Calculated properties

Ba2Mg7 (space group R-3m, #166) was studied in DFT-r2SCAN, where its g(E_F) equals 0.68 per eV per atom.